{"formula": "MgMoN₂", "sg": "P6₃/mmc", "xc": "r²SCAN + SOC", "remark": "The undoped crystal's own electrons and holes change the coefficient by 10 μV/K or more up to 10¹⁸ per cm³ at 900 K, and the second set's often at heavier doping and lower temperature too. Those values hang on the gap, and on giving electrons and holes the same relaxation time. r2SCAN usually makes a gap too narrow. HSE06 gives these bands a gap of 1.24 eV", "undoped Seebeck coefficient (600 K) [μV/K]": 79, "undoped Seebeck coefficient (900 K) [μV/K]": 52}
{"formula": "RbAsCl₃F", "sg": "P1", "case": "-1.5% biaxial strain parallel to (001)", "xc": "PBEsol", "lowest optical phonon at the zone centre (negative if imaginary) [cm⁻¹]": 47.71, "mean electronic relative permittivity": 2.792, "long-wavelength refractive index (mean over directions)": 1.671}
{"formula": "Cu₂YGaS₄", "sg": "I4̄", "xc": "MACE-MPA-0 (machine-learned potential)", "lowest optical phonon at the zone centre (negative if imaginary) [cm⁻¹]": 53.50}
{"formula": "(112̄0)-oriented CsLuTe₂ surface", "sg": "R3̄m", "case": "6.6 Å thick", "xc": "r²SCAN+SOC", "surface electron affinity [eV]": 2.6}